| formula | space group | method | result |
|---|---|---|---|
| Al4W5 | I4/mmm | MACE-MPA-0 (machine-learned potential) | cell volume (Z = 2) 278.6 Å³; volume per atom 15.48 Å³ |
| PNO | P-4 | r2SCAN | unit cell volume (Z = 4) 149.4 Å³; volume per atom 12.45 Å³ |
| TiV2Si2 | P4/mbm | LDA | cell volume 131.1 Å³; number of formula units Z 2; volume per atom 13.11 Å³ |
| rutile-type CaBr2 | - | PBE | volume of the unit cell 207.0 Å³; number of atoms in the cell 6 |
| galena (PbS) | - | r2SCAN | conventional cell volume 212.6 Å³; number of atoms in the cell 8; volume per atom 26.58 Å³ |
| ZrNbGa2Sb2 | P4mm | PBEsol | cell volume V 119.3 Å³; number of formula units Z 1 |
| Mg3SbN | Pm-3m | r2SCAN+rVV10 | volume of the unit cell 81.40 Å³; number of atoms in the cell 5; volume per atom 16.28 Å³ |
| NaCuCo2O4 | P-1 | revPBE | cell volume V 77.73 Å³; number of formula units Z 1; volume per atom 9.716 Å³ |